DFT results

YbPb2P2 (R-3m, rhombohedral) by r²SCAN+rVV10 → occupation n_5d per Yb atom 1.8, occupation n_4f per Yb atom 13.8, ytterbium 4f band centre (filled states only, Fermi level at zero) -0.40 eV, occupation n_6s per Pb atom 1.8, lead 6s band centre (filled states only, Fermi level at zero) -8.64 eV, occupation n_6p per Pb atom 1.9
Cs3Cu2Cl7 (Ccce, orthorhombic) by r²SCAN+U+rVV10 → occupation n_5p per Cs atom 6.0, Cs 5p-band center vs. VBM (occupied states) -6.31 eV, occupation n_3d per Cu atom 9.4, Cu 3d-band center vs. VBM (occupied states) -3.30 eV, occupation n_3p per Cl atom 5.6, Cl 3p-band center vs. VBM (occupied states) -1.63 eV